gamma-Ni₂SiO₄, double counting: following, kelvin: 600
functional: PBEsol+DMFT at 600 K, paramagnetic
DMFT band gap in the paramagnetic phase: 5.9 eV
largest PM-state long-lived site magnetic moment along one axis calculated with DMFT: 1.9 μ_B
max. local √⟨m_z²⟩ (DMFT): 1.91 μ_B

Sr₂MnRuO₆ (I4/m, no. 87), double counting: following, kelvin: 600
functional: PBEsol+DMFT at 600 K, paramagnetic
DMFT band gap in the paramagnetic phase: 0.4 eV
largest PM-state long-lived site magnetic moment along one axis calculated with DMFT: 3.8 μ_B
max. local √⟨m_z²⟩ (DMFT): 3.91 μ_B

Ca₂FeO₃Cl₂ (C2/m, no. 12), double counting: following, kelvin: 600
functional: PBEsol+DMFT at 600 K, paramagnetic
DMFT band gap in the paramagnetic phase: 1.3 eV
largest PM-state long-lived site magnetic moment along one axis calculated with DMFT: 3.8 μ_B
max. local √⟨m_z²⟩ (DMFT): 3.96 μ_B

MnSiO₃ (R3̄, no. 148), double counting: following, kelvin: 600
functional: PBEsol+DMFT at 600 K, paramagnetic
DMFT band gap in the paramagnetic phase: 5.6 eV
largest PM-state long-lived site magnetic moment along one axis calculated with DMFT: 4.8 μ_B
max. local √⟨m_z²⟩ (DMFT): 4.86 μ_B

MnTcO₃ (R3c, no. 161), double counting: following, kelvin: 600
functional: PBEsol+DMFT at 600 K, paramagnetic
DMFT band gap in the paramagnetic phase: 1.5 eV
largest PM-state long-lived site magnetic moment along one axis calculated with DMFT: 4.8 μ_B
max. local √⟨m_z²⟩ (DMFT): 4.84 μ_B

La₂Cr₂As₂O₃ (I4/mmm, no. 139), double counting: following, kelvin: 600
functional: PBEsol+DMFT at 600 K, paramagnetic
DMFT band gap in the paramagnetic phase: 0.0 eV
largest PM-state long-lived site magnetic moment along one axis calculated with DMFT: 3.0 μ_B
max. local √⟨m_z²⟩ (DMFT): 3.29 μ_B

Cs₂FeO₃ (C2/c, no. 15), double counting: following, kelvin: 600
functional: PBEsol+DMFT at 600 K, paramagnetic
DMFT band gap in the paramagnetic phase: 0.8 eV
largest PM-state long-lived site magnetic moment along one axis calculated with DMFT: 3.8 μ_B
max. local √⟨m_z²⟩ (DMFT): 3.91 μ_B

NiO(OH) (Cm, no. 8), double counting: following, kelvin: 600
functional: PBEsol+DMFT at 600 K, paramagnetic
DMFT band gap in the paramagnetic phase: 0.0 eV
largest PM-state long-lived site magnetic moment along one axis calculated with DMFT: 1.0 μ_B
max. local √⟨m_z²⟩ (DMFT): 1.36 μ_B
observed: NiO(OH) (phase not stated): optical gap 1.75 eV (approximate, n-type, charged electrode material, optical absorption)